[r2SCAN meta-GGA] Ce2Pd3Si3 (Pmmn): nearest neighbours (Si–Si) = 2.38 Å, nearest neighbours (Pd–Si) = 2.43 Å, nearest neighbours (Ce–Pd) = 3.19 Å